{"compound": "MgAgAsO4", "space_group": "No. 82", "system": "hydrogen interstitial (H_i)", "method": "r2SCAN with HSE06 band edges", "number of unpaired spins in charge state +1": 0.00, "number of unpaired spins in charge state 0": 1, "number of unpaired spins in charge state -1": 0.00}
{"compound": "Ga2CuAgTe2Se2", "space_group": "No. 5", "system": "fluorine substitutional on selenium (FSe), Δμ at the growth limit of lowest defect ΔHf", "method": "r2SCAN+rVV10 with HSE06 band edges", "E_form at the VBM (q = +1) [eV]": 1.07, "E_form at the VBM (q = 0) [eV]": 2.14, "E_form at the VBM (q = -1) [eV]": 2.51}
{"compound": "Ti2ZnO", "space_group": "Cmcm", "system": "(150) surface", "method": "DFT (r2SCAN)", "work function φ [eV]": 3.41}
{"compound": "SnTi2Si3", "space_group": "No. 20", "method": "DFT (r2SCAN)", "calculated Eg [eV]": 0.00}
{"compound": "HfTi2Al5", "space_group": "I4/mmm", "method": "DFT (r2SCAN)", "L* (CIELAB colour)": 80, "CIELAB a*": 2, "CIE b*": 3, "chroma (C*ab)": 4}
{"compound": "Sm3GaO6", "space_group": "Cmc21", "method": "DFT (r2SCAN)", "remark": "signs depend on the cell's orientation", "electronic part of the linear electro-optic coefficient r33 [pm/V]": 0.54, "electronic part of the linear electro-optic coefficient r23 [pm/V]": -0.28, "electronic part of the linear electro-optic coefficient r51 [pm/V]": -0.35, "electronic part of the linear electro-optic coefficient r13 [pm/V]": -0.36, "electronic part of the linear electro-optic coefficient r42 [pm/V]": -0.27}
{"compound": "PdTeI2", "space_group": "P-1", "method": "r2SCAN+rVV10", "elastic stiffness C44 [GPa]": 10.1, "elastic stiffness C55 [GPa]": 15.1, "elastic stiffness C66 [GPa]": 15.0, "elastic stiffness C14 [GPa]": 0.1, "elastic stiffness C15 [GPa]": -7.2, "elastic stiffness C16 [GPa]": -9.1}
{"compound": "Sc3S4", "space_group": "No. 12", "system": "-2.25% (010) biaxial strain, out-of-plane dimension fixed", "method": "TM", "average DOS within approximately ±0.2 eV of the Fermi level [states/eV per atom]": 0.283}
{"compound": "ReLu2C2", "space_group": "No. 62", "method": "DFT (r2SCAN)", "interband ε2 at 0.5 eV": 23, "interband ε2 at 0.75 eV": 17, "interband ε2 at 1 eV": 16, "interband ε2 at 1.25 eV": 14, "interband ε2 at 1.5 eV": 18, "interband ε2 at 2 eV": 15}
{"compound": "minyulite (KAl2(PO4)2F·4H2O)", "system": "hole carriers", "method": "r2SCAN + SOC", "remark": "The holes are so heavy that they may hop rather than move in bands, which the calculation assumes", "900 K Seebeck coefficient when doped to 1e+18 carriers per cubic centimeter [uV/K]": 851, "900 K Seebeck coefficient when doped to 1e+19 carriers per cubic centimeter [uV/K]": 652, "900 K Seebeck coefficient when doped to 1e+20 carriers per cubic centimeter [uV/K]": 454, "900 K Seebeck coefficient when doped to 1e+21 carriers per cubic centimeter [uV/K]": 253}
{"compound": "In2KClBr2", "space_group": "No. 139", "system": "neutral potassium vacancy (VK), supercell of 30 atoms", "method": "DFT (r2SCAN)", "calculated largest Eg near the Fermi energy [eV]": 1.908, "calculated HOMO-LUMO energy gap ΔEHL [eV]": 0.000}
{"compound": "AlTaTiC", "space_group": "No. 164", "method": "DFT (r2SCAN)", "worst-axis resistivity scaling figure of merit ρ0 × λ [×10⁻¹⁶ Ω m²]": 106}